First-principles data

Calculations on Sn3SiGe4 in P-43m with LDA yield a unit-cell volume of 206.3 Å³ and a number of formula units Z of 1. With r2SCAN, we obtain for Al5Mn2Ta in I4/mmm a conventional cell volume of 232.2 Å³ and a number of formula units Z of 2. With r2SCAN, we obtain for ordered Ta0.5Nb0.5O2 in I4_1 a unit cell volume (48 atoms) of 561.1 Å³. With PBEsol, we obtain for RuHf2Ge2 in P4/mbm a volume of the conventional unit cell of 167.3 Å³ and a number of atoms in the cell of 10.